DFT results

## CaPd7Sb2 in I4/mmm
r2SCAN results
density of states at the Fermi energy: 0.34 per eV per atom

## Cl6 Cs2 K1 Ru1 in Fm-3m, #225
r2SCAN+rVV10 results
conduction-band density-of-states effective mass: 3.4 m₀
effective conduction band density of states (300 K): 1.6e+20 cm^-3
energy offset of the next same-spin conduction band: 1.59 eV
E_CBM(opposite spin) − E_CBM: 1.20 eV
hole eff. mass: 6.1 m₀
density of states effective mass of holes: 5.7 m₀

## LaAg3Al in I4mm
r2SCAN results
abs(CQ) for Al: 0.926 MHz
highest NQR transition frequency for Al: 0.278 MHz

## CeCrGe3 in P63/mmc
r2SCAN results
magnetic moment per atom: 0.0 μB/atom

## Cs2BaPbBr6 in P21/c
r2SCAN+rVV10 results
Bader volume averaged over Cs sites: 40.4 Å^3
Bader volume averaged over Ba sites: 27.9 Å^3
Bader volume averaged over Pb sites: 24.9 Å^3
Bader volume averaged over Br sites: 44.9 Å^3

## Ge1 Ru2 Zr1 in Fm-3m, #225
PBEsol results
bulk modulus B: 229 GPa

## Ni9 S8 in Fm-3m, #225
r2SCAN results
largest site-resolved magnetic moment: 1.19 μB
volume magnetization μ0M: 0.22 T
magnitude of the spin polarisation of the Fermi-level density of states: 51 %
energetic preference for ferromagnetism over the lowest-lying alternative ordering: 6 meV per magnetic atom

## Zr2TiVS8 in P-3m1, at 1 GPa
rev-vdW-DF2 results
magnetic moment per atom: 0.1 μB/atom

## Al1 Cd1 Cu1 Te3 in Cm, #8
GAM results
wavenumber of the lowest-lying optical phonon at the Brillouin zone centre (negative if imaginary): 43.00 cm⁻¹

## ordered Ga0.5Al0.5N in P4/mmm, #123, +2% biaxial strain in the (100) plane, other dimensions held
r2SCAN results
E(ε) − E(0): 14.21 meV atom⁻¹
average in-plane stress (tensile positive): 12.47 GPa

## MgGeZn2O4 in I-42m
PBEsol results
volume per atom: 13 Å³/atom

## Cd1 Cl8 Fe2 Tl1 in P1, #1
r2SCAN+U+rVV10 shifted to the HSE06 gap results
RI (long-wavelength limit): 1.87
high-frequency dielectric constant: 3.48
589 nm refractive index: 1.94
birefringence Δn at long wavelengths: 0.061
optical birefringence at 589 nm: 0.075
optical absorption edge at 1 μm⁻¹ (direct transitions only): 2.67 eV

## Ga1 La5 Ru2 in Fmmm, #69, Pb incorporated on the Ga sublattice (PbGa), 1 in 4
HISS results
remark: doubtful: the cells may differ in a second way, such as a distortion that only some of them made, so their differences needn't come from the stated change
near-Fermi-level density of states (DOS, window half-width ≈ 0.4 eV): 0.636 states/eV per atom

## LaFe10Si2 in Immm
r2SCAN results
La 5d projected DOS at the Fermi level (states/eV per La atom): 0.38
La 4f projected DOS at the Fermi level (states/eV per La atom): 0.088
Fe 3d projected DOS at the Fermi level (states/eV per Fe atom): 0.56
Si 3p projected DOS at the Fermi level (states/eV per Si atom): 0.25

## Cd1 Na1 S3 Sb1(110) slab in C2/c, #15, 8.5 Å film
PBEsol+D3(BJ) results
CBM depth below vacuum: 4.1 eV

## Cl6 Hg1 Mn1 Rb2 in Fm-3m, #225
r2SCAN+U+rVV10 results
E(VB) − E(VB−1) in the spin channel of the valence-band maximum: 0.68 eV

## Mg(10-10)/AgCd2GaS4(010)
r2SCAN+rVV10 results
shortest distance across the interface: 2.43 angstrom
potential step due to the interface dipole: -1.06 eV

## Ba2 N3 V1(021) slab in Cmce, #64, top layer Ba, then N, Ba, N, V, N and BaN2, from the bulk band edges
HSE06 results
surface ionization energy: 2.5 eV

## NbOI3 in C2, holes
r2SCAN with spin–orbit coupling results
remark: The undoped crystal's own electrons and holes change the coefficient by 10 μV/K or more up to 10¹⁹ per cm³ at 900 K, and the second set's often at heavier doping and lower temperature too. Those values hang on the gap, and on giving electrons and holes the same relaxation time. r2SCAN usually makes a gap too narrow. HSE06 gives these bands a gap of 1.42 eV
peak relaxation-time-normalized power factor at 300 K: 14 ×10¹⁰ W/(m K² s)
peak relaxation-time-normalized power factor at 600 K: 22 ×10¹⁰ W/(m K² s)
peak relaxation-time-normalized power factor at 900 K: 28 ×10¹⁰ W/(m K² s)

## Ge1 Se3 Te1 Zr1 in Cmc21, #36, at 600 K
r2SCAN+rVV10 results
phonon thermal conductivity: 2.3 W/mK
lattice thermal conductivity without isotope scattering: 2.4 W/mK
lattice thermal conductivity at a grain size of 100 nm: 1.7 W/mK
lattice thermal diffusivity: 1.5 mm²/s
CV: 1.58 MJ/(m³ K)
heat-capacity-weighted mean anharmonic linewidth relative to frequency (%): 2.5

## MnScO3 in P21/c
r2SCAN+U results
volume per atom: 11 Å³/atom

## C2 Co4 Cu1 Fe1 Sc2 in I4/mmm, #139
AM05 results
theoretical energy band gap: 0.0 eV

## Ca1 La2 Zn1 in P4mm, #99
r2SCAN results
lattice parameter a: 3.704 angstrom
unit-cell parameter c: 9.366 angstrom
mass density: 4.952 g/cm3
mean distance to the closest neighbouring atom: 3.319 angstrom

## H6 Li1 Mg1 Rh1 in P-43m, #215
r2SCAN results
zz component of the Rh electric-field-gradient tensor in its principal axis system: -0.68 ×10²¹ V/m²
Rh quadrupolar asymmetry parameter ηQ: 0.00

## Fe1 Ga2 Mn1 Rh4 in P4/mmm, #123
r2SCAN results
remark: metallic, and in good metals electrons carry most of the heat
bulk/shear modulus ratio: 2.01
longitudinal speed of sound: 5.87 km s⁻¹
S-wave velocity VS: 3.21 km s⁻¹
average sound speed v_avg: 3.58 km s⁻¹
Debye temperature (ΘD): 447 K
minimum lattice thermal conductivity κ_min: 1.2 W/mK

## Bi1 In2 Sb1 Se4 in P2/m, #10, +0.8% biaxial strain in the (001) plane
r2SCAN results
volume per atom: 28 Å³/atom

## Ga1 Hg1 Li4 Mg2 in P-4m2, #115
r2SCAN results
formation energy from the elements: -0.3 eV/atom

## 1L-MoSeS/1L-SnS2
r2SCAN+rVV10 results
Eb: 14.8 meV/Å^2
interlayer spacing: 3.38 angstrom
interface dipole barrier: 0.0378 eV

## Cr3 O10 Sr4 in I4/mmm, #139
GW (G₀W₀@r2SCAN+U) results
quasiparticle weight at the valence band maximum: 0.67
QP renormalization factor Z_CBM: 0.64

## In1 Ir1 O4 in P21/c, #14
HSE06 results
theoretical energy band gap: 0.9 eV

## Cs1 Lu1 O2(0001) slab in R-3m, #166
r2SCAN+rVV10 results
remark: may be polar
E_surf: 2.0 J/m^2

## C3 Mo2 V2 in C2/m, #12
r2SCAN results
remark: metallic, and in good metals electrons carry most of the heat
bulk/shear modulus ratio: 1.53
longitudinal speed of sound: 8.01 km s⁻¹
S-wave velocity VS: 4.73 km s⁻¹
average sound speed v_avg: 5.24 km s⁻¹
Debye temperature (ΘD): 711 K
minimum lattice thermal conductivity κ_min: 2.0 W/mK